Simulation summary

B3 Li1 N6 Na2 Y2 (space group Pn-3m) by DFT (r2SCAN) → unit cell volume (28 atoms) 335.7 Å³
lithium scandium zinc oxide (LiScZn2O4) (space group P4/mmm) by PET-OMat-S (machine-learned potential) → unit cell volume (Z = 1) 89.33 Å³, volume per atom 11.17 Å³
Cd7Se5Te2 (space group R3m) by DFT (PBEsol) → unit cell volume (hexagonal axes, Z = 3) 1255 Å³, volume per atom 29.88 Å³
zinc monoarsenide (ZnAs) (space group F-43m) by r2SCAN+rVV10 → unit cell volume 174.0 Å³, number of atoms in the cell 8
WC-type molybdenum monocarbide by CHGNet 0.3.0 (machine-learned potential) → unit cell volume (Z = 1) 20.90 Å³
sodium aluminum telluride (NaAlTe2) (space group I4/mcm) by PET-MAD-S 1.6 (machine-learned potential) → unit cell volume 468.3 Å³, number of atoms in the cell 16, volume per atom 29.27 Å³
hafnium titanium oxide (HfTi3O8) (space group P2/m) by SevenNet-0 (machine-learned potential) → unit cell volume (12 atoms) 134.4 Å³
Zr2CrNiIr2Al2 (space group P-4m2) by DFT (r2SCAN) → unit cell volume 124.6 Å³, number of atoms in the cell 8
Hf2Zr2As (space group P-3m1) by HSEsol → unit cell volume 108.4 Å³, number of atoms in the cell 5
HfTi2Ni9 (space group R-3m) by DFT (r2SCAN) → unit cell volume (hexagonal axes) 424.8 Å³, number of formula units Z 3
Cd5 Se4 Te4 Zn3 (space group R3m) by DFT (r2SCAN) → unit cell volume (hexagonal axes) 1417 Å³, number of formula units Z 3
molybdenum thallium nitride (Mo3TlN) (space group Pm-3m) by DFT (PBE) → unit cell volume 74.03 Å³, number of atoms in the cell 5
As1 Cd1 P1 Sn1 (space group Cc) by hybrid DFT (HSE06) → unit cell volume 430.2 Å³, number of formula units Z 4
Ca3Mg4Y2 intermetallic (space group P-3m1) by PET-OMAD-S (machine-learned potential) → unit cell volume 264.3 Å³, number of atoms in the cell 9, volume per atom 29.37 Å³
titanium niobium chromium germanide (Ti2NbCr3Ge3) (space group Amm2) by DFT (r2SCAN) → unit cell volume (18 atoms) 273.8 Å³
strontium manganese phosphide (SrMn2P2) (space group Fmmm) by DFT (PBEsol) → unit cell volume (20 atoms) 328.3 Å³
copper silver phosphide (CuAg2P) (space group P63cm) by r2SCAN+rVV10 → unit cell volume (Z = 6) 375.6 Å³
Tl3SbTe3 (space group P1) by r2SCAN+rVV10 → unit cell volume 242.1 Å³, number of atoms in the cell 7
In2Ga3P4As (space group Cm) by SevenNet-0 (machine-learned potential) → unit cell volume 467.4 Å³, number of atoms in the cell 20
Cl1 Ga2 P1 S1 (space group Pmn21) by r2SCAN+D4 → unit cell volume (Z = 2) 225.7 Å³, volume per atom 22.57 Å³
sodium indate (NaInO2) (space group P63/mmc) by PET-MAD-S 1.6 (machine-learned potential) → unit cell volume 121.1 Å³, number of atoms in the cell 8
barium aluminum gallium oxide (BaAlGaO4) (space group Cc) by MACE-MPA-0 (machine-learned potential) → unit cell volume (28 atoms) 448.5 Å³
bismuth ruthenium aluminum oxide (Bi2RuAlO6) (space group R-3) by DFT (r2SCAN) → unit cell volume (hexagonal axes, Z = 3) 350.3 Å³
Cu1 O40 Sc15 Se8 (space group P1) by DFT (r2SCAN) → unit cell volume (64 atoms) 853.8 Å³
CaIn2 intermetallic (space group P63/mmc) by MACE-MPA-0 (machine-learned potential) → unit cell volume (6 atoms) 163.2 Å³
Ga2 In2 N1 Sb3 (space group P3m1) by SCAN+rVV10 → unit cell volume (8 atoms) 210.4 Å³, volume per atom 26.30 Å³
magnesium tin vanadium chloride (MgSnVCl6) (space group P-31c) by r2SCAN+U → unit cell volume 443.5 Å³, number of formula units Z 2
As1 Ga3 N1 P1 (space group Imm2) by PBEsol+D3(BJ) → unit cell volume 209.5 Å³, number of formula units Z 2, volume per atom 17.46 Å³
tin lanthanum tantalum oxide (Sn2LaTaO6) (space group R-3) by DFT (r2SCAN) → unit cell volume (hexagonal axes, 30 atoms) 460.9 Å³, volume per atom 15.36 Å³
In5P2As3 (space group Imm2) by PET-OMat-S (machine-learned potential) → unit cell volume 566.5 Å³, number of formula units Z 2, volume per atom 28.33 Å³
Sc2Fe3Os intermetallic (space group P63/mmc) by DFT (r2SCAN) → unit cell volume (12 atoms) 181.1 Å³
C2 Cr1 N2 Ni5 (space group Cm) by SevenNet-0 (machine-learned potential) (remark: doubtful: it relaxed to a cell whose proportions differ from the given one's by over 8%) → unit cell volume (Z = 2) 187.8 Å³